Q: What does r²SCAN+rVV10 give for Zn2PaI8 (C2/m)?
A: The avg. Bader vol. (Zn) is 15.1 Å3, the avg. Bader vol. (Pa) is 22.3 Å3 and the avg. Bader vol. (I) is 51.9 Å3.

Task: estimate the DFT (r2SCAN) result for Sr2Ag3 (Immm).
Answer: Sr 4d PDOS at EF (states/eV/Sr atom) 0.55 and Ag 4d PDOS at EF (states/eV/Ag atom) 0.030

Q: What does DFT (r2SCAN) give for MgHfCu2 (P4/mmm)?
A: The density of states at the Fermi level with spin-orbit coupling is 0.46 per eV per atom and the cohesive energy per atom with spin-orbit coupling (SOC) is 3.97 eV per atom.

Task: estimate the r²SCAN+rVV10 result for BaPdScSe3 (Pnma).
Answer: plasma frequency ωp 1.51 eV, rms Fermi velocity ⟨v_F²⟩^(1/2) 2.80 ×10⁵ m/s, ρ0λ product 63.0 ×10⁻¹⁶ Ω m², minimum plasma frequency 0.36 eV, largest intraband plasma frequency 2.54 eV and product of resistivity and electron mean free path along the most favourable axis 22.7 ×10⁻¹⁶ Ω m²

Q: What does DFT (r2SCAN) give for Ca3Cu2Ga2 (Pbcm)?
A: The minimum copper–gallium bond distance d_min is 2.52 angstrom, the minimum calcium–copper bond distance d_min is 2.96 angstrom and the minimum calcium–gallium bond distance d_min is 2.99 angstrom.

Q: What does DFT (r2SCAN) give for CaAgAs (P63/mmc)?
A: The principal EFG component Vzz at the As site is -8.61 ×10²¹ V/m², the η of the EFG at As is 0.00, the As quadrupolar coupling constant CQ (absolute value) is 64.7 MHz and the highest ν_NQR(As) is 32.4 MHz.

Task: estimate the DFT-PBEsol result for Mg3ZnSi2O8 (P-3m1).
Answer: low-frequency dielectric constant 10.1

Task: estimate the r²SCAN+U result for ZnCrF6 (R-3).
Answer: avg. spin mag. moment per Cr (own + induced) 2 μ_B

Q: What does r²SCAN+rVV10 give for AgBiSnS3 (P21/m)?
A: The calculated minimum direct band gap with spin-orbit coupling is 0.93 eV.

Q: What does hybrid DFT (HSE06) give for LuZn2SbO6 (R3)?
A: The calculated energy gap is 4.04 eV.

Task: estimate the hybrid DFT (HSE06) result for Zn2GaV3O11 (P-1).
Answer: calculated energy gap 4.15 eV

Task: estimate the hybrid DFT (HSE06) result for Pt on the Pd site (next to 6 Ag, 4 Pd and 2 Sn) in Pd3Ag2Sn (P2/m) (1 in 12).
Answer: substitution energy 0.25 eV

Task: estimate the r²SCAN+rVV10 result for tetragonal Sn(101) grown on cubic LaH2(111).
Answer: work of separation per unit area 1.48 J m⁻², d_min (film–substrate) 3.20 angstrom and contact potential difference (CPD) 1.57 eV

Q: What does hybrid DFT (HSE06) give for IrSb2C3O3F13 (P-1)?
A: The calculated energy gap is 5.00 eV.

Task: estimate the r²SCAN + SOC result for CsSrCl3 (P4/mbm).
Answer: valence-band spin splitting Δv 0.00 meV, coefficient α of the SOC-induced valence-band spin splitting 0.00 eV Å, conduction-band spin splitting 0.00 meV and spin-splitting strength α in the conduction band 0.00 eV Å

Q: What does hybrid DFT (HSE06) give for Ti2VMoSi4 (Pmm2)?
A: The density of states N(E) averaged over approximately EF ± 0.2 eV is 0.413 states/eV per atom.

Task: estimate the r²SCAN+rVV10 result for tetragonal CdSnAs2(110) grown on chalcopyrite CuInTe2(110).
Answer: work of separation per unit interface area 1.13 J m⁻², closest approach of atoms across the junction 2.36 angstrom and interface dipole potential step 0.07 eV

Task: estimate the DFT (r2SCAN) result for Li2B4O7 (I41cd).
Answer: position of the strongest Raman peak 167 1/cm, percentage of the total Raman spectral area in the strongest line 20, differential Raman cross section per unit volume of the strongest line 13 ×10⁻⁹ per cm per sr, Raman scattering efficiency dS/dΩ summed over all modes 65 ×10⁻⁹ per cm per sr and orientationally averaged clamped-ion permittivity 2.51

Task: estimate the hybrid DFT (HSE06) result for CoFeCrO4 (P41).
Answer: calculated minimum direct band gap 3.08 eV

Task: estimate the DFT (r2SCAN) result for the GaN/Mg0.7Lu0.3O1.15 interface (remark: a learned potential made the glass).
Answer: gate dielectric density 5.410 g cm⁻³ and insulator's high-frequency relative permittivity ε∞ 3.194

Task: estimate the r²SCAN+U result for Co2(SeO3)F2 (Pnma).
Answer: avg. spin mag. moment per Co (own + induced) 3 μ_B

Task: estimate the DFT (r2SCAN) result for MnRh5 (Cmmm).
Answer: elongation of the equilibrium crystal shape 1, flatness of the equilibrium crystal shape 1.01, mean surface energy of the equilibrium morphology 2.233 J m⁻², E_form (5 nm NP) 0.103 eV per atom and Wulff crystal sphericity 0.93

Q: What does Meep, on r²SCAN+rVV10 with the gap of HSE06 give for MgGa2Te4 (I-4)?
A: The wire-grid PER at 248 nm is 43.2 dB and the wire-grid polarizer transmittance at 248 nm is 39 %.

Q: What does DFT (r2SCAN) give for Ti4FeCo5 (P4/mmm)?
A: The ε2^inter(3 eV) is 28 and the ε2^inter(5 eV) is 8.2.